HSE06 hybrid DFT gives tetragonal Co₂IrAl₃ (P4/mmm) a theoretical band gap of 0.0 eV.